compound; symmetry; functional; result
Na2HPO4; P21/c, monoclinic; r2SCAN; "average on-site force constant of Na 55 N/m; average on-site force constant of H 184 N/m; average on-site force constant of P 1038 N/m; average on-site force constant of O 357 N/m"
Cu2Cr3SnS8; R-3m; r2SCAN; "average on-site force constant of Cu 79 N/m; average on-site force constant of Cr 172 N/m; average on-site force constant of Sn 176 N/m; average on-site force constant of S 147 N/m"